Computed values

| crystal | space group | theory | result |
|---|---|---|---|
| C$_9$H$_9$ClN$_4$O | P$\bar{1}$ | r2SCAN+rVV10 shifted to the HSE06 gap | refractive index at long wavelengths 1.80; electronic permittivity 3.24; refractive index at 589 nm 1.85; birefringence at long wavelengths 0.483; birefringence at 589 nm 0.550; Abbe number 22 |
| Rb$_3$NaCu$_2$F$_9$ | P$\bar{3}$m1 | r2SCAN shifted to the HSE06 gap | refractive index at long wavelengths 2.32; electronic permittivity 5.37; birefringence at long wavelengths 1.471; birefringence at 589 nm 1.804; onset of direct absorption at 1 per μm 1.04 eV |
| Li4PbNiO6 | C2 | r2SCAN+U shifted to the HSE06 gap | refractive index at long wavelengths 2.27; electronic permittivity 5.13; refractive index at 589 nm 2.42; birefringence at long wavelengths 0.121; birefringence at 589 nm 0.141; Abbe number 9.7 |
| RaSn$_3$S$_4$ | Pm | r2SCAN+rVV10 shifted to the HSE06 gap | refractive index at long wavelengths 3.04; electronic permittivity 9.26; refractive index at 589 nm 3.68; birefringence at long wavelengths 0.237; birefringence at 589 nm 0.769; onset of direct absorption at 1 per μm 1.33 eV |
| Ag$_6$SeSCl$_2$ | P1 | r2SCAN shifted to the HSE06 gap | refractive index at long wavelengths 2.50; electronic permittivity 6.27; refractive index at 589 nm 2.81; birefringence at long wavelengths 0.144; birefringence at 589 nm 0.216; onset of direct absorption at 1 per μm 2.17 eV |
| C10H14ClN3O2 | Cc | r2SCAN+rVV10 shifted to the HSE06 gap | refractive index at long wavelengths 1.81; electronic permittivity 3.27; refractive index at 589 nm 1.88; birefringence at long wavelengths 0.483; birefringence at 589 nm 0.588; Abbe number 14 |
| Bi3SbO7 | P-1 | r2SCAN shifted to the HSE06 gap | refractive index at long wavelengths 2.25; electronic permittivity 5.08; refractive index at 589 nm 2.34; birefringence at long wavelengths 0.077; birefringence at 589 nm 0.086; Abbe number 21 |
| Tl$_3$BS$_4$ | C2 | r2SCAN shifted to the HSE06 gap+SOC | refractive index at long wavelengths 2.92; electronic permittivity 8.54; refractive index at 589 nm 3.79; birefringence at long wavelengths 0.366; birefringence at 589 nm 0.350; onset of direct absorption at 1 per μm 2.02 eV |
| C$_{12}$H$_{16}$Br$_2$CuN$_2$O$_3$ | P$\bar{1}$ | r2SCAN+rVV10 shifted to the HSE06 gap | refractive index at long wavelengths 1.69; electronic permittivity 2.85; refractive index at 589 nm 1.72; birefringence at long wavelengths 0.152; birefringence at 589 nm 0.162; Abbe number 33 |
| Rb$_2$CoBr$_4$ | Pnma | r2SCAN+U+rVV10 shifted to the HSE06 gap | refractive index at long wavelengths 1.71; electronic permittivity 2.93; refractive index at 589 nm 1.74; birefringence at long wavelengths 0.019; birefringence at 589 nm 0.020; Abbe number 31 |
| K$_8$ThMo$_6$O$_{24}$ | P$\bar{1}$ | r2SCAN shifted to the HSE06 gap | refractive index at long wavelengths 1.84; electronic permittivity 3.40; refractive index at 589 nm 1.88; birefringence at long wavelengths 0.023; birefringence at 589 nm 0.025; Abbe number 33 |
| TlAgHgS$_2$ | C2/m | r2SCAN+rVV10 shifted to the HSE06 gap | refractive index at long wavelengths 2.94; electronic permittivity 8.62; refractive index at 589 nm 3.41; birefringence at long wavelengths 0.448; birefringence at 589 nm 0.552; onset of direct absorption at 1 per μm 1.33 eV |
| RbCdCl$_2$F | P4/mmm | r2SCAN+rVV10 shifted to the HSE06 gap | refractive index at long wavelengths 1.69; electronic permittivity 2.85; refractive index at 589 nm 1.71; birefringence at long wavelengths 0.077; birefringence at 589 nm 0.085; Abbe number 42 |
| Sr3YFeO6 | R-3c | r2SCAN+U shifted to the HSE06 gap | refractive index at long wavelengths 1.95; electronic permittivity 3.82; refractive index at 589 nm 2.00; birefringence at long wavelengths 0.079; birefringence at 589 nm 0.090; Abbe number 26 |
| ordered Ba$_{0.5}$Ca$_{0.5}$O | Pnma | r2SCAN shifted to the HSE06 gap | refractive index at long wavelengths 1.90; electronic permittivity 3.61; refractive index at 589 nm 1.94; birefringence at long wavelengths 0.029; birefringence at 589 nm 0.032; Abbe number 34 |
| Cs$_2$VI$_5$ | Fmm2 | r2SCAN+U+rVV10 shifted to the HSE06 gap | refractive index at long wavelengths 1.94; electronic permittivity 3.77; refractive index at 589 nm 2.11; birefringence at long wavelengths 0.076; birefringence at 589 nm 0.111; onset of direct absorption at 1 per μm 2.31 eV |